DFT results

PBE+U predicts that Eu2Mn6Co8Ga3 [R-3m, #166] has a unit cell volume (hexagonal axes, 57 atoms) of 824.2 Å³ and a volume per atom of 14.46 Å³.
MACE-MPA-0 (machine-learned potential) predicts that TiMoN2 [P-3m1, #164] has a unit cell volume (4 atoms) of 39.66 Å³.